First-principles data

| Crystal | Symmetry | Method | Remark | Result |
|---|---|---|---|---|
| SrPd2Ge2 | I4/mmm | r2SCAN | - | energy above hull 0.0 meV/atom; cohesive energy 4.28 eV/atom; states at Fermi level 0.53 per eV per atom; unenhanced Sommerfeld coefficient 6.30 mJ/(mol K²); density 7.44 g/cm³ |
| Cs(H2S)(SeH) | Cm | a learned potential, harmonic, at constant volume, on a structure that the potential relaxed and DFT didn't | - | harmonic heat capacity at 298 K by a learned potential 106.2 J/(mol K) |
| CsLiCuP | R3m, no. 160 | r2SCAN | - | energy above hull 64 meV/atom; cohesive energy 2.84 eV/atom; states at Fermi level 0.05 per eV per atom; unenhanced Sommerfeld coefficient 0.48 mJ/(mol K²); density 4.16 g/cm³ |
| amorphous Ge13Te37S50 (at.%) | - | r2SCAN+rVV10 | a learned potential made the glass | vibrational entropy at 300 K 4.70 k_B per atom; zero-point energy 32.4 meV/atom |